- Zn3S2Te (P3m1, No. 156): PET-OMAD-S (machine-learned potential) unit cell volume (Z = 1) 132.0 Å³
- C18H10Cl2As2 (P2_1/c, No. 14): rVV10 unit cell volume 785.3 Å³, number of atoms in the cell 64, volume per atom 12.27 Å³
- La3YCo2In2 (Cm, No. 8): r²SCAN unit cell volume 423.7 Å³, number of atoms in the cell 16
- CaAuZn2Pb (I4mm): MACE-MPA-0 (machine-learned potential) unit cell volume (10 atoms) 231.3 Å³
- Ti4Zn (I4/mmm, No. 139): HSE (remark: doubtful: it relaxed to a cell whose proportions differ from the given one's by over 8%) volume of the unit cell (10 atoms) 166.7 Å³, volume per atom 16.67 Å³
- Cs2YPaS4 (P2/m, No. 10): r²SCAN+rVV10 unit cell volume (8 atoms) 231.7 Å³, volume per atom 28.96 Å³
- LiAg3C2O6 (P1): SevenNet-0 (machine-learned potential) cell volume V 156.7 Å³, number of atoms in the cell 12, volume per atom 13.06 Å³
- AuAsO4 (I-4): HSE unit cell volume 166.6 Å³, number of formula units Z 2, volume per atom 13.88 Å³
- Ta26W3Bi (P4/mmm, No. 123): r²SCAN+rVV10 conventional cell volume 536.1 Å³, number of atoms in the cell 30
- RbBrCl2 (R-3m, No. 166): PBE0 unit cell volume (hexagonal axes, 12 atoms) 385.0 Å³
- L12 LaSn3 (Pm-3m): PET-OMat-S (machine-learned potential) unit cell volume (4 atoms) 111.8 Å³
- Nb4MoSi (Cmmm, No. 65): GGA-PBEsol volume of the conventional unit cell 196.0 Å³, number of atoms in the cell 12, volume per atom 16.33 Å³
- TiIrCoGe (I-4m2, No. 119): HSE conventional cell volume 105.5 Å³, number of formula units Z 2
- PdAu3 (C2/m, No. 12): PET-MAD-S 1.6 (machine-learned potential) unit cell volume 273.1 Å³, number of formula units Z 4, volume per atom 17.07 Å³
- Pt2GaSi3 (R3m, No. 160): r²SCAN unit cell volume (hexagonal axes, 18 atoms) 291.8 Å³
- CoB (Cmcm, No. 63): MACE-MPA-0 (machine-learned potential) unit cell volume (8 atoms) 62.97 Å³